First-principles data

When AgV2S4 [C2/m] is calculated with r2SCAN (remark: the magnetic order is undecided), the total magnetic moment is 3.00 μB per formula unit.
We ran r2SCAN on Gd₄Au₂O₉ [Pbcn] and found that its total magnetic moment is 0.00 μB per formula unit.
When RuSi2O7 [P-1] is calculated with r2SCAN+rVV10 (remark: the magnetic order is undecided), the total magnetic moment is 0.5 μB per formula unit.
When KLuO₂ [R3̄m] is calculated with HSE06, the total magnetic moment is 0.00 μB per formula unit.
When Fe6BSi2 [P-62m] is calculated with PBEsol, the total magnetic moment is 11.95 μB per formula unit.
When Si₂TeS [P2₁/m] is calculated with r2SCAN, the total magnetic moment is 0.00 μB per formula unit.
We ran r2SCAN+U on LiCr(CO₃)₂ [R3̄] (remark: the magnetic order is undecided) and found that its total magnetic moment is 3.0 μB per formula unit.
We ran PBE on Pd₃Co₃Sn₂ [R3̄m] (remark: another spin order may be lower) and found that its total magnetic moment is 4.39 μB per formula unit.
We ran r2SCAN on NaScHf₂S₆ [P3̄1m] and found that its total magnetic moment is 0.00 μB per formula unit.
We ran BEEF-vdW on Mn₇PdN₂ [P4/mmm] (remark: not the ground state; doubtful) and found that its total magnetic moment is 7.31 μB per formula unit.
When La₂CoNiO₆ [R3̄] is calculated with r2SCAN, the total magnetic moment is 3.0 μB per formula unit.
We ran r2SCAN on Hf₃V₂Al₆ [Pmmn] and found that its total magnetic moment is 0.00 μB per formula unit.
We ran r2SCAN on Ga2GeO5 [Pnma] and found that its total magnetic moment is 0.00 μB per formula unit.
We ran r2SCAN+rVV10 on AuSi [Pnma] and found that its total magnetic moment is 0.00 μB per formula unit.
When CaCeMnFeO₆ [P2₁] is calculated with r2SCAN (remark: the magnetic order is undecided), the total magnetic moment is 0.00 μB per formula unit.
We ran r2SCAN on TiMoN₂ [P3m1] and found that its total magnetic moment is 0.39 μB per formula unit.
We ran PBEsol on MnCr₃Te₄ [P4̄2m] (remark: another spin order may be lower) and found that its total magnetic moment is 0.81 μB per formula unit.
We ran r2SCAN+rVV10 on Hg₂₄Cd₇MnSe₃₂ [Cm] (remark: the magnetic order is undecided) and found that its total magnetic moment is 4.97 μB per formula unit.
When ThIrSi [I4₁md] is calculated with r2SCAN, the total magnetic moment is 0.00 μB per formula unit.
We ran WC on Co₂GeSi [P4/mmm] (remark: another spin order may be lower) and found that its total magnetic moment is 0.93 μB per formula unit.
When Ga₄Al [I4/m] is calculated with PBEsol, the total magnetic moment is 0.00 μB per formula unit.
When Co3Fe [P-3m1] is calculated with PBEsol (remark: another spin order may be lower), the total magnetic moment is 7.19 μB per formula unit.
We ran r2SCAN+rVV10 on PrCuO2 [R-3m] (remark: 4f moments left out) and found that its total magnetic moment is 0.00 μB per formula unit.
We ran PBE on CsCl-type thorium monotelluride and found that its total magnetic moment is 0.00 μB per formula unit.